rhombohedral Cd3Hg2Se4Te (space group R3m, no. 160) by PET-OMAD-S+D3(BJ) (machine-learned potential) => unit cell volume (hexagonal axes) 857.5 Å³, number of formula units Z 3
monoclinic La3YAu4Si4 (space group C2/m, no. 12) by HSE06 => unit cell volume (24 atoms) 542.3 Å³, volume per atom 22.60 Å³
La2PbSnO6 (space group R-3) by SevenNet-l3i5 (machine-learned potential) => unit cell volume (hexagonal axes) 498.2 Å³, number of atoms in the cell 30, volume per atom 16.61 Å³
trigonal PdAg2CuIn2 (space group P3m1, no. 156) by PBEsol => unit cell volume 100.8 Å³, number of atoms in the cell 6
rock-salt BiSe by LDA => unit cell volume 217.0 Å³, number of formula units Z 4, volume per atom 27.12 Å³
tetragonal MgZnSi2Sb4 (space group I-4, no. 82) by HSE06 => unit cell volume 461.4 Å³, number of formula units Z 2
tetragonal Hg2ZnSeTe2 (space group I-4m2, no. 119) by Stillinger-Weber (force field) => unit cell volume 359.8 Å³, number of formula units Z 2
LiTiRhPb (space group F-43m) by PET-OMat-S (machine-learned potential) => unit cell volume 262.2 Å³, number of atoms in the cell 16
cubic Zr3Cd3O (space group Fd-3m, no. 227) by r²SCAN+rVV10 => unit cell volume 2036 Å³, number of atoms in the cell 112
rhombohedral Sn3GeI8 (space group R-3m, no. 166) by LDA => unit cell volume (hexagonal axes) 1352 Å³, number of formula units Z 3
trigonal ordered Mg0.5Zn0.5Te (space group P3m1, no. 156) by PET-OMat-S (machine-learned potential) => unit cell volume (12 atoms) 384.2 Å³
orthorhombic Ca2Ga2O5 (space group Ima2, no. 46) by r²SCAN => unit cell volume (36 atoms) 434.5 Å³
B1 GaN by r²SCAN => unit cell volume 75.65 Å³, number of atoms in the cell 8
rhombohedral ordered Ga0.5Al0.5Sb (space group R3m, no. 160) by PBE => unit cell volume (hexagonal axes, 12 atoms) 360.9 Å³
LiPtCu (space group Imma) by PBEsol => unit cell volume (Z = 4) 175.8 Å³
tetragonal RuO2 (space group I41/amd, no. 141) by PET-MAD-S 1.6 (machine-learned potential) => unit cell volume 142.4 Å³, number of atoms in the cell 12
monoclinic Ba2Au2Zn (space group C2/m, no. 12) by HSE06 => unit cell volume (20 atoms) 623.7 Å³
trigonal Hf6N2O (space group P-31m, no. 162) by MS-B86bl => unit cell volume 136.4 Å³, number of atoms in the cell 9
monoclinic Li6Hf2S7 (space group C2/c, no. 15) by PBE => unit cell volume 1115 Å³, number of atoms in the cell 60, volume per atom 18.58 Å³
monoclinic Mg4Cd6Se3STe6 (space group C2, no. 5) by SevenNet-0 (machine-learned potential) => unit cell volume 1298 Å³, number of formula units Z 2
cubic La3Se4 (space group I-43d, no. 220) by vdW-DF2 => unit cell volume 829.6 Å³, number of atoms in the cell 28
triclinic Ca2CrWO6 (space group P-1, no. 2) by r²SCAN+U => unit cell volume (Z = 2) 228.6 Å³
orthorhombic Co2VO5 (space group Cmc21, no. 36) by PBE+U => unit cell volume (Z = 4) 369.6 Å³
CaUO4 (space group R-3m) by r²SCAN+rVV10 => unit cell volume (hexagonal axes) 226.6 Å³, number of formula units Z 3
tetragonal Hf2Ti2CN3 (space group P4mm, no. 99) by r²SCAN => unit cell volume 87.02 Å³, number of formula units Z 1
orthorhombic Na2S·5H2O (space group Cmcm, no. 63) by r²SCAN+rVV10 => unit cell volume (72 atoms) 674.6 Å³, volume per atom 9.370 Å³
tetragonal BaPd2Si2 (space group P4/nmm, no. 129) by PBEsol => unit cell volume (Z = 2) 193.6 Å³
Cs2GaSbBr6 (space group Fm-3m) by rev-vdW-DF2 => unit cell volume 1475 Å³, number of atoms in the cell 40
triclinic LaWO5 (space group P-1, no. 2) by r²SCAN+rVV10 => unit cell volume 366.2 Å³, number of formula units Z 4
orthorhombic NaSbTe2 (space group Fdd2, no. 43) by HSE06 => unit cell volume (32 atoms) 1034 Å³
tetragonal BaAg2F8 (space group I422, no. 97) by r²SCAN => unit cell volume (22 atoms) 387.9 Å³, volume per atom 17.63 Å³
Li2Nb(PO4)2 (space group Pnnm) by r²SCAN => unit cell volume (26 atoms) 327.9 Å³, volume per atom 12.61 Å³